DFT results

When conduction electrons in intermetallic NdCdGa (space group P-62m, #189) is calculated with hybrid DFT (HSE06), the Seebeck coefficient S at T = 600 K and doping concentration 1e+18 cm⁻³ is -23 μV/K, the Seebeck coefficient S at T = 600 K and doping concentration 1e+19 cm⁻³ is -23 μV/K, the Seebeck coefficient S at T = 600 K and doping concentration 1e+20 cm⁻³ is -24 μV/K and the Seebeck coefficient S at T = 600 K and doping concentration 1e+21 cm⁻³ is -29 μV/K.
We ran hybrid DFT (HSE06) on rubidium bismuth cobalt fluoride (RbBiCoF₆) (space group P3, #143) and found that its calculated direct gap E_g^dir is 4.96 eV and its calculated E_g^SOC is 4.47 eV.
When Se on Zn's site in Zn2TeSe (space group Cm) (site 2a at 0.24 0 0.75, in the growth that favours it most) is calculated with r²SCAN+rVV10 with HSE06 band edges, the defect formation energy E^f for a mid-gap Fermi level is 2.48 eV.
We ran r²SCAN shifted to the HSE06 gap on cesium gadolinium vanadium oxide (Cs₃GdV₂O₈) (space group P-3m1, #164) and found that its refractive index in the long-wavelength limit is 1.86, its optical permittivity ε_opt is 3.45, its refractive index at a wavelength of 589 nm is 1.90, its optical anisotropy Δn in the long-wavelength limit is 0.018, its Δn at 589 nm is 0.018 and its V_d is 30.
We ran DFT (r2SCAN) on OsTe2 (space group Pnnm) and found that its Fröhlich polaron constant α of conduction electrons is 0.260, its polaron binding energy for electrons is 6.8 meV, its polaron mass for electrons is 0.41 m_e, its Fröhlich electron-phonon coupling parameter for holes is 0.294, its polaron binding energy for holes is 7.7 meV and its h⁺ polaron eff. mass is 0.51 m_e.
We ran DFT (r2SCAN) on barium titanium selenide (Ba₂Ti₃Se₈) (space group C2/m, #12) (remark: doubtful) and found that its direction-averaged hole mass m_h (harmonic mean) is 0.496 m_e.
We ran DFT (r2SCAN) on silver aluminum oxide (AgAlO₂) (space group P6/mmm, #191) and found that its E_f is -2.00 eV/atom.
When RbH₂I (space group Pmmn, #59) is calculated with EV93, the relative permittivity ε_r (electronic contribution, averaged over directions) is 2.328 and the isotropically averaged refractive index n(λ → ∞) is 1.526.
When TiB (space group Pnma) is calculated with DFT (r2SCAN), the mean atoms-in-molecules (AIM) basin volume for Ti is 9.7 Å³ and the mean atoms-in-molecules (AIM) basin volume for B is 11.5 Å³.
We ran HSE06 + spin-orbit coupling on strontium copper indium sulfide (SrCuInS₃) (space group P2₁/m, #11) and found that its Seebeck coefficient at zero doping and 900 K with 1/τ(E) ∝ DOS(E) is -871 μV/K.
When cubic perovskite TlCoF₃ is calculated with hybrid DFT (HSE06), the optical permittivity ε_opt is 3.18, the optical index n is 1.78, the Δn is 0.000, the R (below E_g) is 0.079 and the α_e is 7.11 Å³ per formula unit.
We ran hybrid DFT (HSE06) on a Sn(Nb) center in B-Nb₂O₅ and found that its emission bandwidth at 300 K for electron capture by a center of charge 0 is 0.75 eV.
When intermetallic Ta₈Nb₃W₂ (space group P-1, #2) is calculated with DFT (r2SCAN), the EFG V_zz (W) is -2.91 ×10²¹ V/m² and the EFG asymmetry parameter η at the W site is 0.61.
When interstitial H next to interstitial N in wurtzite AlN (space group P63mc) is calculated with hybrid DFT (HSE06) (remark: H_i–N_i(-4) may not be converged; shallow levels aren't counted), the lowest stable charge state is -4 e.
When conduction electrons in Cu₂CdSiSe₂S₂ (space group Fmm2, #42) is calculated with r²SCAN + spin-orbit coupling, the peak τ-scaled power factor σS²/τ at 300 K is 1.6 ×10¹⁰ W/(m K² s), the peak τ-scaled power factor σS²/τ at 600 K is 6.3 ×10¹⁰ W/(m K² s) and the peak τ-scaled power factor σS²/τ at 900 K is 16 ×10¹⁰ W/(m K² s).
When intermetallic Ag₃ZnAl₂ (space group Pmmn, #59) is calculated with DFT (r2SCAN), the unscreened Drude plasma energy is 6.95 eV, the lowest principal unscreened plasma frequency is 6.52 eV, the lowest plasmon energy ħω_pl is 10.35 eV, the −Re(ε)/Im(ε) at a wavelength of 633 nm is 0.41, the solar absorptance at zero transmittance is 27 % and the visible transmittance T_vis at a film thickness of 10 nm is 16 %.